First-principles data

compound & symmetry & case & functional & remark & result & experiment \\
\hline
trigonal Mo$_2$PtC & P-3m1 & - & PET-OMAD-S (machine-learned potential) & - & volume 12.8 Å³ per atom & - \\
tetragonal YSi$_2$NbO$_8$ & I-4m2 & - & sX-LDA & - & theoretical band gap 4.10 eV & - \\
Zr4CuAs & P4/mcc & - & DFT (r2SCAN) & - & nearest neighbours (As–As) 2.73 Å; nearest neighbours (Cu–Cu) 2.73 Å; nearest neighbours (Zr–Cu) 2.81 Å & - \\
cubic Ru$_2$NbIn & Fm-3m & - & DFT (r2SCAN) & - & nearest neighbours (Ru–In) 2.75 Å; nearest neighbours (Ru–Nb) 2.75 Å & - \\
MgTe & R-3m & +1% biaxial strain in the (0001) plane, other dimensions held & HSE06+D3(BJ) & - & lowest optical phonon at the zone centre (negative if imaginary) 63.54 cm⁻¹ & - \\
Ce3Ni4Si4 & Immm & - & DFT (r2SCAN) & - & states at the Fermi level per eV per atom of its element (Ce 5d) 0.66; states at the Fermi level per eV per atom of its element (Ce 4f) 1.37; states at the Fermi level per eV per atom of its element (Ni 3d) 0.51; states at the Fermi level per eV per atom of its element (Si 3p) 0.31 & - \\
tetragonal Sr$_2$Mn$_3$As$_2$O$_2$ (114) & I4/mmm & terminated by Mn over SrAs & DFT (r2SCAN) & - & work function 3.85 eV & - \\
Sr2CuFeO6 & Fm-3m & - & r2SCAN+U & - & volume 11.3 Å³ per atom & - \\
CaAg4Sb2 & R-3m & (10-14) surface, ending in Ag over Ag and Sb & DFT (r2SCAN) & - & work function 3.99 eV & - \\
Ca3AgAu & Pm & - & DFT (r2SCAN) & - & plasma frequency 2.56 eV; rms Fermi velocity 3.59 ×10⁵ m/s; resistivity times mean free path 29.1 ×10⁻¹⁶ Ω m²; lowest plasma frequency 2.43 eV; highest plasma frequency 2.76 eV; resistivity times mean free path along best axis 25.5 ×10⁻¹⁶ Ω m² & - \\
rhombohedral CdIn$_2$GeO$_6$ & R3 & - & DFT (PBEsol) & - & energy of formation -1.55 eV per atom & - \\
triclinic C$_{13}$H$_7$Cl$_3$O$_2$ & P-1 & - & r2SCAN+rVV10 & - & mean electron mass 9.80 electron masses & - \\
La2Ir3CuGa4 & P-4m2 & - & DFT (r2SCAN) & - & states at Fermi level with spin-orbit coupling 0.66 per eV per atom & - \\
PdAg8 & I4/mmm & (100) surface, 8.6 Å film & DFT (r2SCAN) & - & surface energy 1.12 J/m² & - \\
ordered Hf$_{0.5}$Zr$_{0.5}$O$_2$ & Pc & Mg–La complex (Mg$_{\mathrm{Hf}}$–La$_{\mathrm{Hf}}$), chemically ordered alloy & DFT (r2SCAN) & - & transition level above valence band (0/-1) 0.25 eV; transition level above valence band (-1/-3) 0.89 eV & - \\
Zr2PdGa3 & Cm & - & DFT (r2SCAN) & - & interband ε2 (3 eV) 16; interband ε2 (5 eV) 11 & - \\
monoclinic KCrP$_2$S$_7$ & C2 & - & DFT (r2SCAN) & - & electron mass (along b) 1.5 m_e; electron mass (at 4° from the normal to the ab plane) 16 m_e & - \\
Ba3Bi2(PO4)4 & C2/c & K on Ba's site, site 8f at 0.22 0.06 0.77 & r2SCAN with HSE06 band edges & further charges may be stable & transition level above valence band (0/-1) 1.53 eV; transition level below conduction band (0/-1) 4.00 eV & - \\
orthorhombic PbSiC$_2$ & Pmm2 & at a pressure of 0.5 GPa & DFT (LDA) & - & volume 14.6 Å³ per atom & - \\
NASICON NaSn$_2$(PO$_4$)$_3$ & R-3c & substitutional N impurity at the O site, site (0.02, 0.21, 0.19), multiplicity 36, Wyckoff letter f & r2SCAN with HSE06 band edges & - & zero phonon line (hole capture at charge -1) 2.71 eV; relaxation energy (hole capture at charge -1) 1.37 eV; mean phonon energy (hole capture at charge -1) 74 meV; classical barrier to nonradiative capture (hole capture at charge -1) 0.33 eV; emission peak if radiative (hole capture at charge -1) 1.34 eV; emission width at 300 K (hole capture at charge -1) 0.79 eV & - \\
tetragonal HfPt$_6$In & P4/mmm & - & DFT (r2SCAN) & - & electrons per atom (filled shells, Hf 5d) 2.9; band centre from the Fermi level (filled shells, Hf 5d) -3.82 eV; electrons per atom (filled shells, Pt 5d) 9.0; band centre from the Fermi level (filled shells, Pt 5d) -3.40 eV; electrons per atom (filled shells, In 5s) 1.2; band centre from the Fermi level (filled shells, In 5s) -6.32 eV & - \\
trigonal Y$_2$CuGa$_3$ & P3m1 & - & DFT (r2SCAN) & - & colour CIELAB (L*) 81; colour CIELAB (a*) -3; colour CIELAB (b*) 8; colour CIELAB (C*) 8 & - \\
Li2Tl & Cmcm & - & DFT (r2SCAN) & - & volume 18.9 Å³ per atom & - \\
cubic NbPtCu$_4$ & F-43m & (001) plane strained biaxially by +2.4% & PET-MAD-S 1.6 (machine-learned potential) & - & energy relative to the unstrained cell 13.68 meV/atom; mean in-plane stress, positive in tension 6.997 GPa & - \\
rhombohedral Cr$_2$O$_3$ & R-3c & - & DFT (r2SCAN) & - & bulk modulus 234 GPa & bulk modulus = 238 GPa (eskolaite, isothermal) \\
trigonal Tl$_2$WF$_6$ & P-3m1 & - & DFT (PBEsol) & - & energy of formation -2.03 eV per atom & - \\
Rb3CrBr6 & R-3c & - & r2SCAN+U+rVV10 & - & mean electron mass 7.00 electron masses & - \\
triclinic Bi$_3$O$_2$(PO$_4$)$_2$ & P-1 & - & DFT (r2SCAN) & - & hole mass (at 17° from [1−10]) 9.7 m_e; hole mass (at 25° from the normal to the bc plane) 12 m_e; hole mass (at 7° from c) 20 m_e & - \\
TiCrIrAl & F-43m & - & DFT (r2SCAN) & - & electrons per atom (filled shells, Al 3p) 2.5; band centre from the Fermi level (filled shells, Al 3p) -3.91 eV & - \\
monoclinic K$_3$MgPu$_2$O$_9$ & Cm & - & r2SCAN+U & - & field gradient Vzz (Mg) 0.148 ×10²¹ V/m²; field gradient's asymmetry (Mg) 0.63; quadrupole coupling size (Mg) 0.711 MHz; highest NQR line (Mg) 0.200 MHz & - \\
Zn3V2O8 & R-3m & (0001) surface & DFT (r2SCAN) & - & surface ionization energy 7.27 eV & - \\
monoclinic MnTcCl$_6$ & C2 & - & r2SCAN+U+rVV10 & - & electrons per atom (filled shells, Mn 3d) 5.2; band centre from the valence band top (filled shells, Mn 3d) -2.65 eV; electrons per atom (filled shells, Tc 4d) 5.1; band centre from the valence band top (filled shells, Tc 4d) -3.00 eV; electrons per atom (filled shells, Cl 3p) 5.4; band centre from the valence band top (filled shells, Cl 3p) -2.50 eV & - \\